DFT results

Q: What does r2SCAN+U give for monoclinic Cr2MnO5 (C2/c)?
A: The maximum atomic magnetic moment μ_max is 2.56 μ_B, the magnetization is 0.00 T and the energy by which FM order is favored over the best competing order is -9 meV per magnetic atom.

Task: estimate the DFT (r2SCAN) result for orthorhombic Cr2MoC2 (Cmcm).
Answer: maximum atomic magnetic moment μ_max 2.00 μ_B, magnetization 0.00 T and magnitude of the spin polarisation of the Fermi-level density of states 0.0 %